Computed values

Within r2SCAN+U, K3UBr6 [P21/c] is found to have a distance to the next valence band of its spin of 0.00 eV and a distance to the valence top of the other spin of 2.55 eV.

Within DFT-r2SCAN, trigonal CdCe6Si2S14 [P3] is found to have a distance to the next valence band of its spin of 0.00 eV and a distance to the valence top of the other spin of 1.18 eV.